Nb6Pt7 [R-3m]
functional: PET-OMat-S (machine-learned potential)
unit-cell volume (hexagonal axes, Z = 3): 662.8 Å³